Calculated properties

crystal	space group	case	method	electronic specific-heat coefficient γ [mJ/(mol K²)]
Sc2PdSb3	P-4m2, No. 115	-	PBEsol+DMFT	7.962
Cr3Mn	Cmcm, No. 63	same cell size and shape as Cr3Ru	PBEsol+DMFT	18.648
Co3Al2	R-3m	+1.6% uniaxial strain along [0001], other dimensions held	PBEsol+DMFT	51.45
Ru3Ir2Ag	P3m1, No. 156	-	PBEsol+DMFT	16.056